DFT results

ordered Rb₀.₇₅K₀.₂₅F [Pm3̄m] | r²SCAN shifted to the HSE06 gap | long-wavelength refractive index: 1.42 | high-frequency relative permittivity: 2.03 | refractive index n (λ = 589 nm): 1.43 | Abbe number: 94 | direct absorption onset at α = 1 μm⁻¹: 7.79 eV | theoretical blueshift of the absorption onset from the bandgap: 0.13 eV
C15H10KNO5 [P21] | r²SCAN+rVV10 shifted to the HSE06 gap | long-wavelength refractive index: 1.85 | high-frequency relative permittivity: 3.44 | refractive index n (λ = 589 nm): 1.95 | Δn(λ → ∞): 0.452 | optical birefringence at 589 nm: 0.555 | Abbe number: 10
Sr₃SiO₅ [I4/mcm] | r²SCAN shifted to the HSE06 gap | long-wavelength refractive index: 1.77 | high-frequency relative permittivity: 3.15 | refractive index n (λ = 589 nm): 1.79 | Δn(λ → ∞): 0.002 | optical birefringence at 589 nm: 0.002 | Abbe number: 54; vs measured: Sr3SiO5 (P4/ncc): refractive index 1.785 (at 589 nm, least principal value)
C₃₄H₂₂N₆O₁₄Zn₄ [P1̄] | r²SCAN+rVV10 shifted to the HSE06 gap | long-wavelength refractive index: 1.79 | high-frequency relative permittivity: 3.20 | refractive index n (λ = 589 nm): 1.83 | Δn(λ → ∞): 0.266 | optical birefringence at 589 nm: 0.289 | Abbe number: 25
Na₂SrZrCl₈ [P2/m] | r²SCAN+rVV10 shifted to the HSE06 gap | long-wavelength refractive index: 1.73 | high-frequency relative permittivity: 2.98 | refractive index n (λ = 589 nm): 1.76 | Δn(λ → ∞): 0.038 | optical birefringence at 589 nm: 0.043 | Abbe number: 28
Li₂PHSe₄ [Pmn2₁] | r²SCAN shifted to the HSE06 gap | long-wavelength refractive index: 2.17 | high-frequency relative permittivity: 4.70 | refractive index n (λ = 589 nm): 2.30 | Δn(λ → ∞): 0.012 | optical birefringence at 589 nm: 0.009 | direct absorption onset at α = 1 μm⁻¹: 2.85 eV
Cs₃Ce₂ScS₆ [C2/m] | r²SCAN+rVV10 shifted to the HSE06 gap | long-wavelength refractive index: 2.05 | high-frequency relative permittivity: 4.21 | refractive index n (λ = 589 nm): 2.11 | Δn(λ → ∞): 0.068 | optical birefringence at 589 nm: 0.083 | direct absorption onset at α = 1 μm⁻¹: 2.76 eV
C₁₅H₉Br₂NO₃ [P1̄] | r²SCAN+rVV10 shifted to the HSE06 gap | long-wavelength refractive index: 1.91 | high-frequency relative permittivity: 3.65 | refractive index n (λ = 589 nm): 2.08 | Δn(λ → ∞): 0.452 | optical birefringence at 589 nm: 0.693 | direct absorption onset at α = 1 μm⁻¹: 2.54 eV
Cs3CeEr2S6 [C2/m] | r²SCAN+rVV10 shifted to the HSE06 gap | long-wavelength refractive index: 2.02 | high-frequency relative permittivity: 4.08 | refractive index n (λ = 589 nm): 2.07 | Δn(λ → ∞): 0.049 | optical birefringence at 589 nm: 0.056 | Abbe number: 27
Rb₂TiP₂ [Ibam] | r²SCAN+rVV10 shifted to the HSE06 gap | long-wavelength refractive index: 2.67 | high-frequency relative permittivity: 7.13 | refractive index n (λ = 589 nm): 2.46 | Δn(λ → ∞): 1.053 | optical birefringence at 589 nm: 1.103 | direct absorption onset at α = 1 μm⁻¹: 1.14 eV
K3PO3Se [P21/m] | r²SCAN shifted to the HSE06 gap | long-wavelength refractive index: 1.71 | high-frequency relative permittivity: 2.92 | refractive index n (λ = 589 nm): 1.74 | Δn(λ → ∞): 0.113 | optical birefringence at 589 nm: 0.128 | Abbe number: 32
CaIn₂F₈ [C2/m] | r²SCAN shifted to the HSE06 gap | long-wavelength refractive index: 1.46 | high-frequency relative permittivity: 2.14 | refractive index n (λ = 589 nm): 1.47 | Δn(λ → ∞): 0.026 | optical birefringence at 589 nm: 0.027 | Abbe number: 81
Li₂Mn(CO₃)(SO₄) [P2₁/m] | r²SCAN+U shifted to the HSE06 gap | long-wavelength refractive index: 1.58 | high-frequency relative permittivity: 2.50 | refractive index n (λ = 589 nm): 1.59 | Δn(λ → ∞): 0.081 | optical birefringence at 589 nm: 0.085 | Abbe number: 67
CoSeO₃·2H₂O [P2₁/c] | r²SCAN+U shifted to the HSE06 gap | long-wavelength refractive index: 1.74 | high-frequency relative permittivity: 3.02 | refractive index n (λ = 589 nm): 1.76 | Δn(λ → ∞): 0.083 | optical birefringence at 589 nm: 0.089 | Abbe number: 42; vs measured: refractive index 1.728 (cobaltomenite, at 589 nm, single value for biaxial crystal)
CaH2Cl6 [C2/c] | r²SCAN+rVV10 shifted to the HSE06 gap | long-wavelength refractive index: 1.64 | high-frequency relative permittivity: 2.68 | refractive index n (λ = 589 nm): 1.66 | Δn(λ → ∞): 0.174 | optical birefringence at 589 nm: 0.195 | Abbe number: 38
RaCr(PO4)2 [C2/m] | r²SCAN+U shifted to the HSE06 gap | long-wavelength refractive index: 1.99 | high-frequency relative permittivity: 3.96 | refractive index n (λ = 589 nm): 1.99 | Δn(λ → ∞): 0.438 | optical birefringence at 589 nm: 0.424 | direct absorption onset at α = 1 μm⁻¹: 1.90 eV